First-principles data

According to r2SCAN+D4, BiBrCl$_2$ (P2$_1$/c) has a density of 5.31 g/cm³ and an energy above competing phases of 11 meV/atom. According to DFT-r2SCAN, MnLi$_2$N (P6/mmm) has a magnetic moment of 0.00 μB per atom. At the Boltzmann equation in r2SCAN level, marcasite-type ruthenium ditelluride (Pnnm) (temperature: 300) shows a mean lattice thermal conductivity at 300 K by the Boltzmann equation in r2SCAN of 23.32 W/(m K). According to AFQMC on the volume (against r2SCAN), NaMgF3 (Cmcm) has a correction by AFQMC to the volume of 0.6 %. At the Stillinger-Weber (force field) level, zinc-blende cadmium selenide ((001) plane strained biaxially by +1.6%) shows an energy relative to the unstrained cell of 4.010 meV/atom and a mean in-plane stress, positive in tension of 1.423 GPa. According to PBE+D3(BJ), an isolated sheet of HfSeTe (P3m1) (N = 4 layers) has a cleavage energy of 0.48 J/m². At the PBEsol+DMFT at 600 K level, FeSbO$_4$ (iron antimonate) (I4$_1$md) (double counting: following, kelvin: 600) shows a magnetic ions' share of the states at the poorer edge of the gap by DMFT, taken as 0 if there is no gap or a wide band sets it of 0.0 %. At the r2SCAN+rVV10 level, Th$_2$SrN$_2$F$_4$ (I4/mmm) (temperature: 300) shows a share of the heat-carrying phonons' scattering that is by four-phonon collisions at 300 K by the Boltzmann equation in r2SCAN of 6 % and a free path beyond which half of the heat is carried at 300 K by the Boltzmann equation in r2SCAN of 23.0 nm.